NaZn₄P₃ (R3̄m)
functional: r2SCAN meta-GGA
bulk modulus: 58 GPa

Sc2AgAl2 (P4/mbm)
functional: r2SCAN meta-GGA
bulk modulus: 84 GPa